Formula	Symmetry	Case	Functional	Density of states mass of all valleys at 300 K [m_e]	Effective density of states at 300 K [×10¹⁹ per cm³]	Modelled Seebeck coefficient at 1e18 per cm3 at 300 K [μV/K]	Modelled highest power factor at 300 K [μW/(cm K²)]	Electronic permittivity	Static permittivity
Cu2O	Pn-3m, No. 224	free carriers (electrons)	PBEsol on HSE06 bands	0.86	2.0	-440	32	7.20	8.1